- Li2SnI4 in C2/m: HSE theoretical VBM–CBM gap 2.5 eV
- C<sub>14</sub>H<sub>12</sub>F<sub>2</sub>MnO<sub>6</sub> in P2<sub>1</sub>/c: HSE theoretical VBM–CBM gap 3.7 eV
- ZnAg<sub>2</sub>BaF<sub>8</sub> in P-1: HSE theoretical VBM–CBM gap 2.8 eV
- MoTi<sub>4</sub>C<sub>4</sub>(100) slab in I4/m, film thickness 10.1 Å: HSE theoretical VBM–CBM gap 0.0 eV
- La2S2HF in P-6m2: r²SCAN theoretical VBM–CBM gap 2.4 eV
- HgCsSbTe<sub>3</sub> in Cc: G0W0 with spin-orbit coupling theoretical VBM–CBM gap 1.3 eV
- MgAg<sub>2</sub>SiSe<sub>3</sub>S in Cm: GW (G₀W₀@r2SCAN) theoretical VBM–CBM gap 2.2 eV
- U<sub>3</sub>HgRb<sub>2</sub>S<sub>8</sub> in Cm: HSE theoretical VBM–CBM gap 0.2 eV